Simulation summary

r2SCAN+D4 predicts that Al$_{4}$AsSb$_{3}$ (Pmm2) has a unit cell volume of 219.3 Å³ and a number of formula units Z of 1.
PET-OMAD-S (machine-learned potential) gives SrPtWO$_{6}$ (P312) a unit cell volume of 126.0 Å³ and a number of formula units Z of 1.
PBEsol predicts that Pd$_{2}$Ag$_{2}$Al (I4/mmm) has a cell volume V of 151.3 Å³ and a number of atoms in the cell of 10.
SevenNet-0 (machine-learned potential) gives CoPdP (P4/nmm) a unit-cell volume (Z = 2) of 76.49 Å³.
HISS predicts that CaScTaIr$_{2}$ (I-4m2) has a cell volume V (Z = 2) of 208.2 Å³.
r2SCAN gives Ca$_{2}$Nd$_{2}$NiMnO$_{8}$ (P2$_{1}$) a unit cell volume of 345.0 Å³ and a number of atoms in the cell of 28.
r2SCAN gives Y3Cd2Ag (P4/mmm) a cell volume V (6 atoms) of 152.0 Å³ and a volume per atom of 25.34 Å³.
r2SCAN gives Hf3CrAl3Ge2 (P-62m) a unit cell volume of 152.4 Å³ and a number of atoms in the cell of 9.
r2SCAN predicts that Ba2ThO4 (Pbam) has a unit cell volume (14 atoms) of 270.3 Å³ and a volume per atom of 19.31 Å³.
r2SCANh gives NaLi16Tl15Zn16S32 (P1) a conventional cell volume (Z = 1) of 1668 Å³ and a volume per atom of 20.85 Å³.
PBE gives K$_{2}$FeF$_{6}$ (I4/mmm) a unit cell volume (Z = 2) of 297.2 Å³ and a volume per atom of 16.51 Å³.
mBEEF gives CsRbLiAlH$_{6}$ (P3m1) a unit cell volume (Z = 1) of 164.0 Å³ and a volume per atom of 16.40 Å³.
r2SCAN gives La$_{3}$CuO (Pnma) a unit cell volume of 488.8 Å³ and a number of formula units Z of 4.
PBEsol predicts that BSiPN$_{4}$ (R3) has a unit cell volume (hexagonal axes, Z = 3) of 248.5 Å³.
PBE gives Ba$_{3}$In$_{2}$O$_{5}$F$_{2}$ (I4/mmm) a volume of the unit cell of 425.0 Å³ and a number of formula units Z of 2.
r2SCAN gives Sc$_{2}$Fe (P-1) a unit cell volume of 119.0 Å³ and a number of atoms in the cell of 6.
HSE06 predicts that In$_{7}$PAs$_{6}$ (R3m) has a unit cell volume (hexagonal axes) of 1179 Å³ and a number of formula units Z of 3.
rVV10 gives Al$_{4}$S$_{4}$IClBr$_{2}$ (P1) a unit cell volume (12 atoms) of 324.3 Å³.
r2SCAN predicts that ScPt$_{5}$Sb (P4/mmm) has a cell volume V (Z = 1) of 121.1 Å³.
PET-OMat-S (machine-learned potential) predicts that MnAu$_{5}$ (Cmmm) has a unit-cell volume of 209.7 Å³, a number of atoms in the cell of 12 and a volume per atom of 17.48 Å³.
r2SCAN+rVV10+SOC predicts that CaPb$_{4}$S$_{5}$ (I4/m) has a unit cell volume (20 atoms) of 510.8 Å³.
PBEsol gives HfZrMoZn (P4mm) a unit cell volume of 71.49 Å³, a number of formula units Z of 1 and a volume per atom of 17.87 Å³.
PBE gives fcc Pt a cell volume V of 62.39 Å³ and a number of atoms in the cell of 4.
HSE06 predicts that Zn$_{4}$In$_{4}$Ga$_{3}$Ge (P1) has a volume of the unit cell of 245.3 Å³ and a number of formula units Z of 1.
PBEsol predicts that AgCuSn (F-43m) has a unit cell volume (12 atoms) of 224.2 Å³.
PBEsol predicts that Ca2Cu2AsSb (Pmma) has a volume of the conventional unit cell (12 atoms) of 251.2 Å³ and a volume per atom of 20.93 Å³.
HSE06 gives Ag$_{8}$Tl (I4/mmm) a conventional cell volume (18 atoms) of 333.0 Å³.
PET-MAD-S 1.6+D3(BJ) (machine-learned potential) gives B4TeSe3S4 (P1) a cell volume V of 293.6 Å³ and a number of atoms in the cell of 12.
r2SCAN gives LaTi2Ga4 (I4/mmm) a unit cell volume of 260.7 Å³ and a number of formula units Z of 2.
r2SCAN predicts that PrBiO3 (Pnma) has a unit cell volume (20 atoms) of 338.2 Å³.
r2SCANh gives CsAuO2 (Pmma) a conventional cell volume of 211.0 Å³ and a number of formula units Z of 2.
r2SCAN predicts that Sc9Al3O2 (P-3m1) has a unit cell volume of 255.9 Å³ and a number of formula units Z of 1.